compound, space group, method, remark, result
In2MoO6, No. 15, DFT-r2SCAN, -, conventional cell volume (Z = 8) 867.6 Å³
Ge2N2O, No. 36, DFT-r2SCAN, -, conventional cell volume 277.1 Å³; number of formula units Z 4
rock-salt magnesium selenide, No. 225, DFT-HSE06, -, conventional cell volume 163.2 Å³; number of formula units Z 4
Hf4N3, No. 139, SevenNet-0 (machine-learned potential), -, conventional cell volume 186.6 Å³; number of formula units Z 2
InAlPAs, No. 160, PBE+D3(BJ), -, conventional cell volume (hexagonal axes) 290.8 Å³; number of formula units Z 3
La2PuO6, No. 71, r²SCAN+U, -, conventional cell volume 255.2 Å³; number of atoms in the cell 18
SrBeBiH, No. 156, DFT-r2SCAN, -, conventional cell volume (Z = 1) 80.88 Å³; volume per atom 20.22 Å³
Ba7LaRh3, No. 8, vdW-DF-cx, -, conventional cell volume 929.7 Å³; number of formula units Z 2
Ba3O2(O2), No. 107, DFT-r2SCAN, -, conventional cell volume (Z = 2) 280.3 Å³; volume per atom 20.02 Å³
Rb2Li2MgZnSe4, No. 21, MACE-MPA-0 (machine-learned potential), -, conventional cell volume 529.3 Å³; number of formula units Z 2
YPd3Al2, No. 74, r²SCAN+rVV10, -, conventional cell volume (Z = 4) 414.0 Å³; volume per atom 17.25 Å³
TaAu2Al, No. 194, EAM (force field), doubtful: it relaxed to a cell whose proportions differ from the given one's by over 8%, conventional cell volume 151.5 Å³; number of formula units Z 2; volume per atom 18.94 Å³
PtAg5, No. 123, DFT-PBEsol, -, conventional cell volume (6 atoms) 97.65 Å³
Cd2SbNbAs4, Pmm2, PET-OMAD-S+D3(BJ) (machine-learned potential), -, conventional cell volume 211.6 Å³; number of formula units Z 1
BeZn3Te4, No. 156, SevenNet-0 (machine-learned potential), -, conventional cell volume 222.7 Å³; number of atoms in the cell 8
Sn2SSe, No. 26, rVV10, -, conventional cell volume 219.6 Å³; number of formula units Z 2; volume per atom 27.45 Å³
Pd8InBi2, No. 71, DFT-r2SCAN, -, conventional cell volume (Z = 2) 389.4 Å³; volume per atom 17.70 Å³
tellurium, No. 221, DFT-PBEsol, -, conventional cell volume (1 atom) 31.02 Å³
Sc6ZnTe2, No. 189, DFT-r2SCAN, -, conventional cell volume 200.7 Å³; number of atoms in the cell 9; volume per atom 22.30 Å³
CdZn4S5, No. 160, PW91, -, conventional cell volume (hexagonal axes) 645.2 Å³; number of formula units Z 3
ordered HgS0.5Se0.5, No. 156, DFT-PBEsol, -, conventional cell volume (8 atoms) 216.5 Å³; volume per atom 27.06 Å³
PbHgS2, No. 160, DFT-r2SCAN, -, "conventional cell volume (hexagonal axes, 12 atoms) 329.6 Å³"
In4AlP4Bi, Imm2, HSE12s, -, conventional cell volume (Z = 2) 530.4 Å³
Hf3TaN, No. 221, DFT-r2SCAN, -, conventional cell volume (Z = 1) 87.53 Å³